SC16 GaAs was studied in r2SCAN meta-GGA, where its E above hull equals 164 meV atom⁻¹, its E_coh per atom equals 3.14 eV per atom, its DOS at the Fermi level equals 0.002 per eV per atom, its γ_bare equals 0.010 mJ/(mol K²) and its crystallographic density Dx equals 5.70 g/cm³. As measured, GaAs (F-43m) has a cohesive energy of 155.5 kcal/mol. As measured, GaAs (zincblende, F-43m) has a density of 5.316 g/cm³ (300 K).

Within PBEsol+DMFT, Ni2AgSb (Fm-3m) is found to have an electronic specific heat coefficient of 6.664 mJ/(mol K²).

Within DFT (PBEsol), pyrite-type GeO2 is found to have a lowest zone-center optical phonon frequency (negative if imaginary) of 176.0 cm-1, a directionally averaged linear coefficient of thermal expansion (CTE) at room temperature of 6.470 ppm/°C, a Grüneisen coefficient at a temperature of 300 K of 1.499, a Cp (300 K) of 52.98 J/(mol K) and a standard entropy at 298.15 K of 42.60 J/(mol K). In experiments on GeO2 (amorphous), the linear thermal expansion coefficient is 7.1 10⁻⁶/K and the Grüneisen parameter is 0.2 (293 K). In experiments on GeO2 (phase not stated), the heat capacity is 52.1 J/(mol K) (298 K). In experiments on GeO2 (tetragonal, P42/mnm), the standard entropy is 39.71 J/(mol K) (298 K).

Sc3AlC3 (Pmma) was studied in r2SCAN meta-GGA, where its E above hull equals 66 meV atom⁻¹, its E_coh per atom equals 6.06 eV per atom, its DOS at the Fermi level equals 0.26 per eV per atom, its γ_bare equals 4.34 mJ/(mol K²) and its crystallographic density Dx equals 3.20 g/cm³.

Sc2ZrPt3 (Cmmm) was studied in r2SCAN meta-GGA, where its E above hull equals 90 meV atom⁻¹, its E_coh per atom equals 6.32 eV per atom, its DOS at the Fermi level equals 0.73 per eV per atom, its γ_bare equals 10.26 mJ/(mol K²), its crystallographic density Dx equals 11.72 g/cm³ and its ΔHf (incl. SOC) equals -1.167 eV per atom.

Na3AuIn2 (Fd-3m) was studied in r2SCAN meta-GGA, where its E above hull equals 4 meV atom⁻¹, its E_coh per atom equals 2.21 eV per atom, its DOS at the Fermi level equals 0.45 per eV per atom, its γ_bare equals 6.42 mJ/(mol K²), its crystallographic density Dx equals 5.34 g/cm³ and its ΔHf (incl. SOC) equals -0.309 eV per atom.

Within PET-OMAD-S (machine-learned potential), Ru2GaAl (P4/mmm) is found to have a lowest zone-center optical phonon frequency (negative if imaginary) of 134.9 cm-1, a directionally averaged linear coefficient of thermal expansion (CTE) at room temperature of 9.359 ppm/°C, a Grüneisen coefficient at a temperature of 300 K of 2.025, a Cp (300 K) of 93.08 J/(mol K) and a standard entropy at 298.15 K of 115.72 J/(mol K).

Within r²SCAN+rVV10, Y2Se5 (Cmcm) is found to have an E above hull of 17 meV atom⁻¹, an E_coh per atom of 4.74 eV per atom, a DOS at the Fermi level of 0.14 per eV per atom, a γ_bare of 2.31 mJ/(mol K²) and a crystallographic density Dx of 5.93 g/cm³.